PBEsol+DMFT at 600 K, paramagnetic predicts that Cd1 F4 Fe1 (#15) (double counting: following, kelvin: 600) has a DMFT bandgap Eg in the PM phase of 3.4 eV, a max. long-lived local moment mz (DMFT, PM phase) of 3.9 μB and a largest DMFT instantaneous local moment m_inst along the spin quantisation axis of 3.94 μB.
HSEsol gives B1 Be1 Ga1 S4 (#16) a net spin moment of 0.00 μ_B/atom.
r²SCAN gives alpha-NaCoO2 (+0.5% biaxial strain in the (0001) plane) (remark: doubtful) an orientationally averaged effective hole mass (harmonic average) of 4.207 m_e.
r2SCAN+rVV10 predicts that Ge1 O1 (#160) has a mean atomic volume of 15.8 Å³/atom.
r2SCAN+rVV10 predicts that Al1 In1 K2 S4 (#82) has a theoretical density of 2.76 g/cm^3, a formation energy with respect to competing phases of 45 meV/atom and an E_coh of 3.87 eV atom⁻¹.
GGA-PBEsol gives SnP3 (R-3m) a mean linear thermal expansion coefficient at 300 K (full QHA, PBEsol) of 11.8 10⁻⁶/K and a degree of compensation of positive thermal expansion by NTE modes at T = 300 K, calculated with PBEsol of 5 %.
GGA-PBE predicts that shandite-type Ni3Sn2S2 (#166) has an electronic density of states near the Fermi level (within about 0.2 eV) of 0.520 states/eV per atom.
r2SCAN+U gives In2 Mn1 Ni1 O6 (#146) a theoretical density of 6.68 g/cm^3.
HSE06 predicts that Bi2 Br9 Cs3 (#160) has a calculated Eg of 3.32 eV. Experimentally, Bi2 Br9 Cs3 (P-3m1) has a band gap of 2.5 eV.
PBE0 predicts that Li3NbO4 (I-43m) has a calculated smallest direct band-gap energy Eg,dir of 6.41 eV and a theoretical density of 4.00 g/cm^3.
GGA-PBE predicts that Bi1 Pd1 Te1 (#198) has a net spin moment of 0.00 μ_B/atom.
r²SCAN predicts that B1 Mn1 Nd1 Rh3 (#191) has a mean atomic volume of 15.5 Å³/atom.